Computed values

DyRu2Si2 [I4/mmm] was studied in r2SCAN meta-GGA, where its superconducting temperature at other mu star without 4f moments (0.10) equals 0.00 K and its superconducting temperature at other mu star without 4f moments (0.16) equals 0.00 K.